DFT results

We ran a learned potential, harmonic, on a structure that the potential relaxed and DFT didn't on K2Cu9Se8 in C2/m (element: K) and found that its first phononic band gap edge ratio from a machine-learned interatomic potential (upper/lower, 1 when there is no gap) is 1.1, its MLIP zero-point energy E_ZPE is 24.8 meV atom⁻¹, its harmonic lattice entropy at 298 K from ML force field phonons is 758 J/(mol K) and its MLIP-predicted mean potassium phonon frequency is 104 cm^-1.

We ran a learned potential, harmonic, on a structure that the potential relaxed and DFT didn't on Ba(SCN)2 in C2/c and found that its first phononic band gap edge ratio from a machine-learned interatomic potential (upper/lower, 1 when there is no gap) is 1.86, its MLIP zero-point energy E_ZPE is 81.8 meV atom⁻¹ and its harmonic lattice entropy at 298 K from ML force field phonons is 193.9 J/(mol K).

We ran a learned potential, harmonic, on a structure that the potential relaxed and DFT didn't on YBi2O3Cl3 in C2/m and found that its first phononic band gap edge ratio from a machine-learned interatomic potential (upper/lower, 1 when there is no gap) is 1.14, its MLIP zero-point energy E_ZPE is 43.9 meV atom⁻¹ and its harmonic lattice entropy at 298 K from ML force field phonons is 258.3 J/(mol K).

We ran PET-MAD, harmonic, on a structure that the potential relaxed and DFT didn't on Pt4Zn3Al in I4/mmm and found that its first phononic band gap edge ratio from a machine-learned interatomic potential (upper/lower, 1 when there is no gap) is 1.15, its MLIP zero-point energy E_ZPE is 27.2 meV atom⁻¹ and its harmonic lattice entropy at 298 K from ML force field phonons is 298.4 J/(mol K).

When Li2Cd3SiAs4 in P-42m is calculated with PET-MAD, harmonic (on a structure that the potential relaxed and DFT didn't), the first phononic band gap edge ratio from a machine-learned interatomic potential (upper/lower, 1 when there is no gap) is 1.06, the MLIP zero-point energy E_ZPE is 34.9 meV atom⁻¹, the harmonic lattice entropy at 298 K from ML force field phonons is 335 J/(mol K) and the constant-volume heat capacity C_V at 298 K (MLIP, harmonic approximation) is 229 J/(mol K).

We ran a learned potential, harmonic, on a structure that the potential relaxed and DFT didn't on Ba2LaI2Br5 in P21/m and found that its first phononic band gap edge ratio from a machine-learned interatomic potential (upper/lower, 1 when there is no gap) is 1, its MLIP zero-point energy E_ZPE is 17.2 meV atom⁻¹ and its harmonic lattice entropy at 298 K from ML force field phonons is 475 J/(mol K).

When CNSeI in Pnma is calculated with a learned potential, harmonic, on a structure that the potential relaxed and DFT didn't, the first phononic band gap edge ratio from a machine-learned interatomic potential (upper/lower, 1 when there is no gap) is 1.36, the MLIP zero-point energy E_ZPE is 65.2 meV atom⁻¹ and the harmonic lattice entropy at 298 K from ML force field phonons is 152.0 J/(mol K).

We ran a learned potential, harmonic, on a structure that the potential relaxed and DFT didn't on NaBa3SbO6 in R-3c and found that its first phononic band gap edge ratio from a machine-learned interatomic potential (upper/lower, 1 when there is no gap) is 1.04, its MLIP zero-point energy E_ZPE is 51.6 meV atom⁻¹ and its harmonic lattice entropy at 298 K from ML force field phonons is 274 J/(mol K).

When TlCaI3 in Pnma is calculated with a learned potential, harmonic, on a structure that the potential relaxed and DFT didn't, the first phononic band gap edge ratio from a machine-learned interatomic potential (upper/lower, 1 when there is no gap) is 1.63, the MLIP zero-point energy E_ZPE is 15.1 meV atom⁻¹ and the harmonic lattice entropy at 298 K from ML force field phonons is 270.0 J/(mol K).

When YNi4B in P6/mmm is calculated with PET-MAD, harmonic, on a structure that the potential relaxed and DFT didn't, the first phononic band gap edge ratio from a machine-learned interatomic potential (upper/lower, 1 when there is no gap) is 1.4, the MLIP zero-point energy E_ZPE is 45.1 meV atom⁻¹ and the harmonic lattice entropy at 298 K from ML force field phonons is 159.6 J/(mol K).

When TlCaF3 in C2/m is calculated with a learned potential, harmonic, on a structure that the potential relaxed and DFT didn't, the first phononic band gap edge ratio from a machine-learned interatomic potential (upper/lower, 1 when there is no gap) is 1, the MLIP zero-point energy E_ZPE is 37.7 meV atom⁻¹ and the harmonic lattice entropy at 298 K from ML force field phonons is 160.0 J/(mol K).

We ran PET-MAD, harmonic, on a structure that the potential relaxed and DFT didn't on NaAg2As2 in I4/mmm (element: Na) and found that its first phononic band gap edge ratio from a machine-learned interatomic potential (upper/lower, 1 when there is no gap) is 1.11, its MLIP zero-point energy E_ZPE is 20.4 meV atom⁻¹, its harmonic lattice entropy at 298 K from ML force field phonons is 226.0 J/(mol K), its MLIP-predicted mean sodium phonon frequency is 108 cm^-1, its mean force constant ⟨F⟩ of sodium calculated with a machine-learning interatomic potential is 16 N/m and its rms displacement of Na along one axis at 0 K from a machine-learned potential is 0.0843 Å.

When ordered Zr0.25Ti0.75Ni3 in P-3m1 is calculated with a learned potential, harmonic, on a structure that the potential relaxed and DFT didn't, the first phononic band gap edge ratio from a machine-learned interatomic potential (upper/lower, 1 when there is no gap) is 1, the MLIP zero-point energy E_ZPE is 38.3 meV atom⁻¹ and the harmonic lattice entropy at 298 K from ML force field phonons is 108.8 J/(mol K).

We ran a learned potential, harmonic, on a structure that the potential relaxed and DFT didn't on HfZr2 in C2/m and found that its first phononic band gap edge ratio from a machine-learned interatomic potential (upper/lower, 1 when there is no gap) is 1, its MLIP zero-point energy E_ZPE is 24.2 meV atom⁻¹ and its harmonic lattice entropy at 298 K from ML force field phonons is 115.5 J/(mol K).

When GdOF in Pnma is calculated with a learned potential, harmonic, on a structure that the potential relaxed and DFT didn't, the first phononic band gap edge ratio from a machine-learned interatomic potential (upper/lower, 1 when there is no gap) is 1.03, the MLIP zero-point energy E_ZPE is 50.7 meV atom⁻¹ and the harmonic lattice entropy at 298 K from ML force field phonons is 74.7 J/(mol K).

We ran PET-MAD, harmonic (on a structure that the potential relaxed and DFT didn't) on KGa3O5 in R32 and found that its first phononic band gap edge ratio from a machine-learned interatomic potential (upper/lower, 1 when there is no gap) is 1.01, its MLIP zero-point energy E_ZPE is 65.3 meV atom⁻¹, its harmonic lattice entropy at 298 K from ML force field phonons is 171.9 J/(mol K) and its constant-volume heat capacity C_V at 298 K (MLIP, harmonic approximation) is 173.7 J/(mol K).

When LaBC5 in I4_1md is calculated with PET-MAD, harmonic (on a structure that the potential relaxed and DFT didn't), the first phononic band gap edge ratio from a machine-learned interatomic potential (upper/lower, 1 when there is no gap) is 1.21, the MLIP zero-point energy E_ZPE is 116.6 meV atom⁻¹, the harmonic lattice entropy at 298 K from ML force field phonons is 81.9 J/(mol K) and the constant-volume heat capacity C_V at 298 K (MLIP, harmonic approximation) is 92.4 J/(mol K).

We ran a learned potential, harmonic, on a structure that the potential relaxed and DFT didn't on NaCoF3 in R3 and found that its first phononic band gap edge ratio from a machine-learned interatomic potential (upper/lower, 1 when there is no gap) is 1, its MLIP zero-point energy E_ZPE is 44.6 meV atom⁻¹ and its harmonic lattice entropy at 298 K from ML force field phonons is 137.5 J/(mol K).

When RbK2Cd3Sb3 in P-62m (element: K) is calculated with a learned potential, harmonic, on a structure that the potential relaxed and DFT didn't, the first phononic band gap edge ratio from a machine-learned interatomic potential (upper/lower, 1 when there is no gap) is 1, the MLIP zero-point energy E_ZPE is 17.4 meV atom⁻¹, the harmonic lattice entropy at 298 K from ML force field phonons is 437.4 J/(mol K), the MLIP-predicted mean potassium phonon frequency is 88 cm^-1 and the rms displacement of K along one axis at 298 K from a machine-learned potential is 0.172 Å.

When NbSiSb in P4/nmm (element: Sb) is calculated with a learned potential, harmonic, on a structure that the potential relaxed and DFT didn't, the first phononic band gap edge ratio from a machine-learned interatomic potential (upper/lower, 1 when there is no gap) is 1, the MLIP zero-point energy E_ZPE is 41.9 meV atom⁻¹, the harmonic lattice entropy at 298 K from ML force field phonons is 78.9 J/(mol K), the MLIP-predicted mean antimony phonon frequency is 151 cm^-1 and the rms displacement of Sb along one axis at 298 K from a machine-learned potential is 0.060 Å.

We ran a learned potential, harmonic, on a structure that the potential relaxed and DFT didn't on Rb3CuC4 in R-3m and found that its first phononic band gap edge ratio from a machine-learned interatomic potential (upper/lower, 1 when there is no gap) is 1.37, its MLIP zero-point energy E_ZPE is 58.7 meV atom⁻¹ and its harmonic lattice entropy at 298 K from ML force field phonons is 288.0 J/(mol K).

When HfH2Br2 in P-4m2 (element: H) is calculated with a learned potential, harmonic, on a structure that the potential relaxed and DFT didn't, the first phononic band gap edge ratio from a machine-learned interatomic potential (upper/lower, 1 when there is no gap) is 1.85, the MLIP zero-point energy E_ZPE is 96.8 meV atom⁻¹, the harmonic lattice entropy at 298 K from ML force field phonons is 129.5 J/(mol K) and the MLIP-predicted mean hydrogen phonon frequency is 1110 cm^-1.

When K4Te3 in R-3m is calculated with a learned potential, harmonic, on a structure that the potential relaxed and DFT didn't, the first phononic band gap edge ratio from a machine-learned interatomic potential (upper/lower, 1 when there is no gap) is 1, the MLIP zero-point energy E_ZPE is 17.3 meV atom⁻¹ and the harmonic lattice entropy at 298 K from ML force field phonons is 332.5 J/(mol K).

We ran a learned potential, harmonic, on a structure that the potential relaxed and DFT didn't on rock salt AgBr in Fm-3m (element: Ag) and found that its first phononic band gap edge ratio from a machine-learned interatomic potential (upper/lower, 1 when there is no gap) is 1, its MLIP zero-point energy E_ZPE is 15.0 meV atom⁻¹, its harmonic lattice entropy at 298 K from ML force field phonons is 102.6 J/(mol K), its MLIP-predicted mean silver phonon frequency is 67 cm^-1 and its rms displacement of Ag along one axis at 298 K from a machine-learned potential is 0.167 Å. In experiments on it, the standard entropy is 107.1 J/(mol K) (bromargyrite, 298 K).